| Compound | Symmetry | System | Theory | Remark | Result |
|---|---|---|---|---|---|
| α-Zr | P63/mmc, no. 194 | Cu at infinite dilution | r2SCAN | it replaces Zr | solution energy E_sol (elemental solute reference) 0.52 eV; solution energy at the solubility limit 0.91 eV; relaxation volume ΔV_rel -13.2 Å³ per solute atom; maximum binding energy between the solute and a neighbouring vacancy 0.09 eV |
| RuSi | P21/c, no. 14 | - | r2SCAN | - | reflectance dip wavelength 690 nm; reflectivity at the dip wavelength 42 % |
| Hf2TiPt4Sb4 | I-42m | - | HSE06 | - | calculated minimum vertical gap between the valence and conduction bands 1.61 eV; calculated band gap in the presence of spin-orbit coupling 1.18 eV; calculated SOC-corrected minimum direct gap 1.53 eV |
| Co4AlGe3 | R3 | - | r2SCAN + SOC | - | spin-only magnetisation 0.36 T |
| CICl2F3 | Cmce | - | r2SCAN+rVV10 | - | average electron effective mass 4.50 m_e |
| YAcF6 | P42/m | - | r2SCAN | - | E_f -4.43 eV/atom |
| Sr2Rh6P5 | I4/mmm | - | r2SCAN | - | 11 component of the elastic stiffness tensor in Voigt notation 235 GPa; 12 component of the elastic stiffness tensor in Voigt notation 113 GPa; 13 component of the elastic stiffness tensor in Voigt notation 64.5 GPa; 33 component of the elastic stiffness tensor in Voigt notation 115 GPa; 44 component of the elastic stiffness tensor in Voigt notation 29.0 GPa; 66 component of the elastic stiffness tensor in Voigt notation 123 GPa |
| Li2Ba2ZrS5 | C2/m, no. 12 | (001) in-plane biaxial strain of +1% | LDA | - | calculated band-gap energy 0.89 eV |
| Sc6InS4 | Cmcm, no. 63 | - | r2SCAN | - | number of 3d electrons per scandium atom in filled states 1.9; occupied Sc 3d band centre relative to EF -2.74 eV; number of 5s electrons per indium atom in filled states 1.3; occupied In 5s band centre relative to EF -5.78 eV; number of 5p electrons per indium atom in filled states 2.8; occupied In 5p band centre relative to EF -1.79 eV |
| SrCaSi2F12 | P-42m, no. 111 | - | G0W0 with the Bethe-Salpeter equation (from r2SCAN) | - | calculated Eg^opt (G0W0+BSE) 11.24 eV; lowest direct exciton energy (G0W0+BSE) 11.24 eV; calculated binding energy of the exciton associated with the optical gap 1.33 eV |
| CdCN2 | R-3m, no. 166 | N on the Cd site (N_Cd), Δμ from equilibrium with the host's decomposition products | r2SCAN with HSE06 band edges | - | formation energy at the VBM for charge state +1 4.94 eV; formation energy at the VBM for charge state -1 5.19 eV |
| MgGa2 | P6/mmm | - | r2SCAN | - | unscreened free-electron (Drude) plasma energy 9.83 eV; lowest unscreened intraband plasma energy over electric-field directions 9.63 eV; lowest-energy plasmon 13.59 eV; −Re(ε)/Im(ε) at a wavelength of 633 nm 1.8; total solar absorptance of an opaque surface 13 %; T_vis of a 10 nm film 14 % |